1. LaAuSb (space group P6_3/mmc): r2SCAN+rVV10 axial thermal expansivity (1/a)(da/dT) at 300 K 10.7 ×10⁻⁶ K⁻¹, α_b (300 K) 10.7 ×10⁻⁶ K⁻¹, linear thermal expansion coefficient along the c axis at 300 K 17.0 ×10⁻⁶ K⁻¹
2. CaCdGe (space group P-62m): r2SCAN meta-GGA axial thermal expansivity (1/a)(da/dT) at 300 K 17.9 ×10⁻⁶ K⁻¹, α_b (300 K) 17.9 ×10⁻⁶ K⁻¹, linear thermal expansion coefficient along the c axis at 300 K 17.7 ×10⁻⁶ K⁻¹